{"compound": "Co2 Na5 O5", "space_group": "C2/c, #15", "method": "r2SCAN+U shifted to the HSE06 gap", "refractive index extrapolated to infinite wavelength": 1.79, "high-frequency relative permittivity": 3.21, "index of refraction n for 589 nm light": 1.87, "long-wavelength birefringence": 0.115, "birefringence at 589 nm": 0.162, "Abbe value": 12}
{"compound": "Y4N2SeS2", "space_group": "C2/m", "method": "r2SCAN shifted to the HSE06 gap", "refractive index extrapolated to infinite wavelength": 2.40, "high-frequency relative permittivity": 5.78, "index of refraction n for 589 nm light": 2.54, "long-wavelength birefringence": 0.039, "birefringence at 589 nm": 0.058, "direct absorption edge (α = 1 μm⁻¹) [eV]": 3.30}